DFT results

## cubic PuAl₃
DFT (r2SCAN) results
remark: not the ground state
cell volume (4 atoms): 77.77 Å³

## CoSbTe [Pmn2₁]
r2SCAN+rVV10 results
unit cell volume: 123.9 Å³
number of formula units Z: 2

## La₆BiPSe₄ [C2/m]
DFT (r2SCAN) results
unit-cell volume (24 atoms): 714.1 Å³

## PtZr₄C₂Cl₃ [R3̄m]
DFT (r2SCAN) results
unit cell volume (hexagonal axes): 1124 Å³
number of atoms in the cell: 60

## Cu₃TaTe₄ [Fmm2]
DFT (r2SCAN) results
conventional cell volume (32 atoms): 850.9 Å³

## AlF₂Br [C2/m]
r2SCAN+D3(BJ) results
cell volume: 333.1 Å³
number of formula units Z: 4

## EuFe₂As₂ [I4/mmm]
DFT-PBEsol results
unit cell volume (10 atoms): 160.1 Å³

## HgSbF4 [P1]
DFT (r2SCAN) results
unit cell volume (Z = 2): 233.2 Å³
volume per atom: 19.43 Å³